Within GFN1-xTB (tight binding), Ga3Al3As2P4 [Cm] is found to have a cell volume of 530.9 Å³, a number of atoms in the cell of 24 and a volume per atom of 22.12 Å³. CrSeO6 [P4mm] was studied in PBEsol, where its cell volume (8 atoms) equals 108.9 Å³. GaScYN3 [Cm] was studied in PET-OMAD-S (machine-learned potential), where its cell volume V (24 atoms) equals 283.6 Å³. Te-I was studied in WC, where its unit cell volume equals 95.29 Å³ and its number of atoms in the cell equals 3. Mn2NaO4 [Pnma] was studied in r²SCAN, where its volume of the conventional unit cell equals 280.3 Å³ and its number of atoms in the cell equals 28. Sc6AsS4 [Cmcm] was studied in r²SCAN, where its volume of the unit cell equals 816.2 Å³ and its number of atoms in the cell equals 44. Within r²SCAN, Pt2Ni2Fe3 [C2/m] is found to have a unit-cell volume (14 atoms) of 178.1 Å³. Ag2HgGeTeS3 [Cm] was studied in r2SCAN+rVV10, where its cell volume equals 390.2 Å³ and its number of formula units Z equals 2. In2GeTe4 [I-4] was studied in HSEsol, where its cell volume V (14 atoms) equals 497.0 Å³. Within revTPSS, TcSi [P213] is found to have a unit cell volume (8 atoms) of 105.8 Å³ and a volume per atom of 13.22 Å³. Within SevenNet-0 (machine-learned potential), CaCu5-type Ni5La is found to have a cell volume of 85.24 Å³, a number of atoms in the cell of 6 and a volume per atom of 14.21 Å³. Sn2PdMgLa [I-4m2] was studied in r²SCAN, where its unit cell volume (Z = 2) equals 241.2 Å³. VMnAl2 [P4/mmm] was studied in PBEsol, where its conventional cell volume (Z = 1) equals 53.39 Å³. Al5Ru6W [Cmmm] was studied in HSE06, where its unit cell volume (Z = 2) equals 321.3 Å³. 3R-InCuO2 was studied in PET-OMAD-S (machine-learned potential), where its unit cell volume (hexagonal axes, 12 atoms) equals 163.8 Å³. MgBi2O4 [P42/mbc] was studied in r²SCAN, where its conventional cell volume (28 atoms) equals 452.2 Å³ and its volume per atom equals 16.15 Å³. Within B3LYP, Ca3C3Se [P-6m2] is found to have a conventional cell volume (7 atoms) of 136.6 Å³. AuK2As [Cmcm] was studied in HSE06, where its volume of the unit cell equals 484.6 Å³, its number of atoms in the cell equals 16 and its volume per atom equals 30.29 Å³. D022 Al3Hf [I4/mmm] was studied in PBE, where its cell volume equals 138.8 Å³, its number of formula units Z equals 2 and its volume per atom equals 17.35 Å³. Within r2SCAN+rVV10, Y3Sb2Se [Immm] is found to have a unit cell volume of 331.4 Å³ and a number of formula units Z of 2. InGaFe [Pmmm] was studied in PBEsol, where its cell volume (Z = 1) equals 50.01 Å³. CuTe2 [Pnnm] was studied in AM05, where its cell volume V equals 143.3 Å³, its number of formula units Z equals 2 and its volume per atom equals 23.89 Å³. Within LDA, AuCuV6 [Pm-3] (remark: doubtful) is found to have a cell volume V (Z = 1) of 103.6 Å³. CsNpPuO6 [C2/m] was studied in r2SCAN+U, where its volume of the unit cell (36 atoms) equals 686.5 Å³. half-Heusler SnCoTi was studied in optB88-vdW, where its volume of the unit cell (Z = 4) equals 209.2 Å³ and its volume per atom equals 17.43 Å³. Within PET-OMAD-S (machine-learned potential), SrBa7Ge4As8 [P1] is found to have a volume of the unit cell of 603.1 Å³ and a number of formula units Z of 1. Pb4HgSe4Te [I4mm] was studied in r²SCAN, where its unit cell volume equals 595.6 Å³ and its number of atoms in the cell equals 20. Within Stillinger-Weber (force field), Hg2Cd2S3Se [Cm] is found to have a volume of the conventional unit cell of 411.2 Å³ and a number of atoms in the cell of 16. Within LDA+U, TiPbBaO4 [I4mm] is found to have a conventional cell volume of 199.0 Å³ and a number of atoms in the cell of 14. Within PBEsol, bcc Ru is found to have a unit cell volume (2 atoms) of 27.48 Å³ and a volume per atom of 13.74 Å³. TiHgCu2SSe3 [Cm] was studied in PBEsol, where its unit cell volume equals 350.5 Å³, its number of formula units Z equals 2 and its volume per atom equals 21.91 Å³. Pb3AgBa [I4mm] was studied in LDA, where its conventional cell volume equals 297.3 Å³ and its number of atoms in the cell equals 10.